## LaCuAg2 (C2/c)
r²SCAN results
average Bader volume of La: 22.7 Å3
average Bader volume of Cu: 16.4 Å3
average Bader volume of Ag: 22.3 Å3

## Ir3Zn (Imm2)
r²SCAN results
average Bader volume of Ir: 15.5 Å3
average Bader volume of Zn: 9.7 Å3

## La2RhIn (Pnma)
r²SCAN results
average Bader volume of La: 25.8 Å3
average Bader volume of Rh: 28.4 Å3
average Bader volume of In: 33.9 Å3

## Sr8CaCu4Re3O24 (Pm-3m)
r²SCAN+U results
average Bader volume of Sr: 16.5 Å3
average Bader volume of Ca: 9.9 Å3
average Bader volume of Cu: 8.3 Å3
average Bader volume of Re: 8.3 Å3
average Bader volume of O: 12.9 Å3

## Li4CrOsO6 (C2)
r²SCAN+U results
average Bader volume of Li: 2.9 Å3
average Bader volume of Cr: 7.5 Å3
average Bader volume of Os: 10.6 Å3
average Bader volume of O: 12.7 Å3

## C24H26Cr (P-1)
r²SCAN+rVV10 results
average Bader volume of Cr: 13.0 Å3
average Bader volume of C: 10.3 Å3
average Bader volume of H: 7.1 Å3

## Zr3Cu4Al2 (C2/m)
r²SCAN results
average Bader volume of Zr: 15.1 Å3
average Bader volume of Cu: 19.2 Å3
average Bader volume of Al: 12.9 Å3

## FeCo4Al (C2/m)
r²SCAN results
average Bader volume of Fe: 10.9 Å3
average Bader volume of Co: 12.9 Å3
average Bader volume of Al: 5.9 Å3

## Pt6Zn2B (Fm-3m)
r²SCAN results
average Bader volume of Pt: 17.2 Å3
average Bader volume of Zn: 10.7 Å3
average Bader volume of B: 4.6 Å3

## Sr3ZnNiO6 (R-3c)
r²SCAN+U results
average Bader volume of Sr: 15.6 Å3
average Bader volume of Zn: 10.3 Å3
average Bader volume of Ni: 6.7 Å3
average Bader volume of O: 12.8 Å3

## Zr2Rh2Ge (C2/c)
r²SCAN results
average Bader volume of Zr: 14.1 Å3
average Bader volume of Rh: 20.1 Å3
average Bader volume of Ge: 18.5 Å3

## DyNiZn (P-62m)
r²SCAN results
average Bader volume of Dy: 16.6 Å3
average Bader volume of Ni: 18.3 Å3
average Bader volume of Zn: 17.1 Å3

## Li4ZrNbTe2O12 (P1)
r²SCAN results
average Bader volume of Li: 3.1 Å3
average Bader volume of Zr: 10.0 Å3
average Bader volume of Nb: 9.3 Å3
average Bader volume of Te: 9.4 Å3
average Bader volume of O: 13.7 Å3

## MgPaSbO6 (P-31c)
r²SCAN results
average Bader volume of Mg: 4.5 Å3
average Bader volume of Pa: 15.8 Å3
average Bader volume of Sb: 8.8 Å3
average Bader volume of O: 13.8 Å3

## Rb5F6 (C2/m)
r²SCAN results
average Bader volume of Rb: 26.3 Å3
average Bader volume of F: 19.0 Å3

## K2HgTeSe (P2_1/m)
r²SCAN+rVV10 results
average Bader volume of K: 23.1 Å3
average Bader volume of Hg: 28.4 Å3
average Bader volume of Te: 51.0 Å3
average Bader volume of Se: 46.6 Å3

## C26H24Cl6N2O2Pt (P-1)
r²SCAN+rVV10 results
average Bader volume of N: 13.5 Å3
average Bader volume of H: 5.0 Å3
average Bader volume of Pt: 14.3 Å3
average Bader volume of C: 10.2 Å3
average Bader volume of O: 19.1 Å3
average Bader volume of Cl: 30.0 Å3

## K2NiCl6 (Fm-3m)
r²SCAN+U+rVV10 results
average Bader volume of K: 20.0 Å3
average Bader volume of Ni: 8.2 Å3
average Bader volume of Cl: 27.2 Å3

## RbMoO2F3 (Imma)
r²SCAN results
average Bader volume of Rb: 27.4 Å3
average Bader volume of Mo: 9.0 Å3
average Bader volume of O: 18.3 Å3
average Bader volume of F: 15.0 Å3

## Ba2PdCrO6 (P-3m1)
r²SCAN results
average Bader volume of Ba: 23.2 Å3
average Bader volume of Pd: 10.6 Å3
average Bader volume of Cr: 6.7 Å3
average Bader volume of O: 13.0 Å3

## Dy12Re5C15 (P-62m)
r²SCAN results
average Bader volume of Dy: 15.7 Å3
average Bader volume of Re: 20.8 Å3
average Bader volume of C: 14.1 Å3

## CoRuS4 (P2_1/c)
r²SCAN results
average Bader volume of Co: 9.9 Å3
average Bader volume of Ru: 13.7 Å3
average Bader volume of S: 16.5 Å3

## CsKNaI3 (P21/m)
r²SCAN+rVV10 results
average Bader volume of Cs: 42.2 Å3
average Bader volume of K: 23.2 Å3
average Bader volume of Na: 10.4 Å3
average Bader volume of I: 60.9 Å3

## LiAuS (Fddd)
r²SCAN results
average Bader volume of Li: 3.8 Å3
average Bader volume of Au: 25.6 Å3
average Bader volume of S: 27.8 Å3

## BaNiCuSi (P-3m1)
r²SCAN results
average Bader volume of Ba: 28.5 Å3
average Bader volume of Ni: 16.4 Å3
average Bader volume of Cu: 16.2 Å3
average Bader volume of Si: 20.7 Å3

## Sc10Ge3Sb3 (P-62m)
r²SCAN results
average Bader volume of Sc: 13.9 Å3
average Bader volume of Ge: 32.5 Å3
average Bader volume of Sb: 35.7 Å3

## Ta5S8 (P312)
r²SCAN+rVV10 results
average Bader volume of Ta: 13.3 Å3
average Bader volume of S: 21.2 Å3

## Sb3O4F (P2_1/c)
r²SCAN results
average Bader volume of Sb: 21.5 Å3
average Bader volume of O: 14.8 Å3
average Bader volume of F: 15.2 Å3

## K3Gd(PO4)2 (P2_1/m)
r²SCAN results
average Bader volume of K: 18.0 Å3
average Bader volume of Gd: 14.3 Å3
average Bader volume of P: 2.8 Å3
average Bader volume of O: 15.4 Å3

## NaAgOsBr6 (P-31c)
r²SCAN+rVV10 results
average Bader volume of Na: 8.9 Å3
average Bader volume of Ag: 20.3 Å3
average Bader volume of Os: 15.8 Å3
average Bader volume of Br: 32.8 Å3

## Nb2VGe2 (P4/mbm)
r²SCAN results
average Bader volume of Nb: 15.6 Å3
average Bader volume of V: 12.8 Å3
average Bader volume of Ge: 18.0 Å3

## AgBi3S5 (C2/m)
r²SCAN results
average Bader volume of Ag: 20.1 Å3
average Bader volume of Bi: 22.9 Å3
average Bader volume of S: 27.3 Å3